Simulation summary

crystal  symmetry  method  remark  result
Fe3Al  Fm-3m  DFT-r2SCAN  doubtful  volume of the conventional unit cell 193.9 Å³; number of atoms in the cell 16
hexagonal close-packed Tm  -  BLYP  -  unit cell volume (2 atoms) 62.26 Å³; volume per atom 31.13 Å³
Hf6InGaN  F-43m, No. 216  DFT-PBEsol  -  conventional cell volume 663.1 Å³; number of formula units Z 4
Cs2Sb  Pnma, No. 62  DFT-PBE  it relaxed far from the starting structure  unit-cell volume (24 atoms) 1226 Å³
C14 NbCo2  -  DFT-PBE  -  unit cell volume 153.2 Å³; number of formula units Z 4; volume per atom 12.77 Å³
rock-salt KF  -  PET-OMAD-S (machine-learned potential)  -  unit cell volume (8 atoms) 149.7 Å³
LaAgSn2  P4/nmm, No. 129  DFT-r2SCAN  -  conventional cell volume (Z = 2) 212.6 Å³
KNO3  R32, No. 155  r2SCAN0  -  conventional cell volume (hexagonal axes) 255.9 Å³; number of formula units Z 3
ordered Ga0.5Al0.5P  Pmn2_1, No. 31  DFT-PBE  -  volume of the unit cell (8 atoms) 167.0 Å³
LuYAsSb  R3m, No. 160  OFR2  -  volume of the conventional unit cell (hexagonal axes, 12 atoms) 306.2 Å³; volume per atom 25.51 Å³
Ca2VO4  Pbam  r2SCAN+D3(BJ)-ATM  -  conventional cell volume 164.8 Å³; number of formula units Z 2
Rb6SiH3I5  P3m1, No. 156  r2SCAN+rVV10  -  volume of the conventional unit cell (15 atoms) 586.8 Å³
Nb2TiCN2  Pm, No. 6  DFT-r2SCAN  -  unit cell volume 68.09 Å³; number of formula units Z 1; volume per atom 11.35 Å³
Sc3Zn2Ga4  C2/m  DFT-r2SCAN  -  unit cell volume 311.9 Å³; number of formula units Z 2
NH4F·NH3  Pca2_1, No. 29  r2SCAN+rVV10  -  unit-cell volume 329.6 Å³; number of formula units Z 4; volume per atom 8.240 Å³
Gd2CF2  P-3m1, No. 164  DFT-PBEsol  -  volume of the unit cell (Z = 1) 75.56 Å³
MgBr2  P42/nmc  r2SCAN+rVV10  -  unit cell volume 185.3 Å³; number of atoms in the cell 6; volume per atom 30.89 Å³
Nb2S3Te  Pmn2_1, No. 31  r2SCAN+D3(BJ)  -  unit cell volume 259.0 Å³; number of formula units Z 2; volume per atom 21.58 Å³
Li2NbOF5  P31  DFT-PBE  -  volume of the conventional unit cell 304.4 Å³; number of atoms in the cell 27; volume per atom 11.28 Å³
ZrNb2Fe5  P63mc  DFT-r2SCAN  -  cell volume (48 atoms) 696.0 Å³
xanthoconite (Ag3AsS3)  -  DFT-HSE06  -  unit-cell volume (56 atoms) 1262 Å³; volume per atom 22.54 Å³
MnSbO2At  P2_1/m, No. 11  r2SCAN+rVV10  -  unit cell volume 216.6 Å³; number of formula units Z 2; volume per atom 21.66 Å³
boralsilite (Al16Si2B6O37)  -  DFT-r2SCAN  -  unit cell volume 1240 Å³; number of formula units Z 2
InCuSnBi  P3m1  DFT-PBEsol  -  unit-cell volume 98.10 Å³; number of formula units Z 1; volume per atom 24.53 Å³
NaPdGe  P4/nmm  DFT-r2SCAN  -  unit-cell volume (6 atoms) 124.7 Å³; volume per atom 20.78 Å³
ScAg2Al  Fm-3m, No. 225  DFT (LDA)  -  volume of the unit cell 266.9 Å³; number of formula units Z 4
HfRu2Ti  P4/mmm, No. 123  DFT-r2SCAN  -  volume of the unit cell 62.71 Å³; number of formula units Z 1
Cs2ZnSi  Cmcm, No. 63  SCAN  -  unit-cell volume (16 atoms) 603.3 Å³
AuBSe2  I-42d, No. 122  DFT-PBEsol  -  volume of the unit cell 298.5 Å³; number of formula units Z 4; volume per atom 18.66 Å³
AlBAs2  C2/m, No. 12  vdW-DF-C09  -  volume of the unit cell (Z = 8) 569.6 Å³; volume per atom 17.80 Å³
MgCu4In  F-43m  DFT-r2SCAN  -  volume of the unit cell (24 atoms) 340.8 Å³
β-GaS  P63/mmc  DFT-r2SCAN  -  cell volume V 180.1 Å³; number of atoms in the cell 8